{"compound": "BaV2O6", "space_group": "C2/m", "method": "r²SCAN", "conventional cell volume (Z = 2) [Å³]": 302.2}
{"compound": "CsEuP4O12", "space_group": "P21/c", "method": "r²SCAN", "conventional cell volume [Å³]": 1007, "number of formula units Z": 4, "volume per atom [Å³]": 13.99}
{"compound": "CaGeSe2", "space_group": "Pm", "method": "r²SCAN+rVV10", "conventional cell volume (Z = 1) [Å³]": 99.88, "volume per atom [Å³]": 24.97}
{"compound": "NbO", "space_group": "Pm-3m, #221", "method": "LDA", "conventional cell volume [Å³]": 73.92, "number of formula units Z": 3, "volume per atom [Å³]": 12.32}